{"compound": "YPdCuGe₂", "space_group": "I4̄m2, #119", "method": "r²SCAN", "g(EF) [per eV per atom]": 0.32}
{"compound": "Ca₈CuN₂", "space_group": "C2/m, #12", "method": "r²SCAN", "g(EF) [per eV per atom]": 0.49}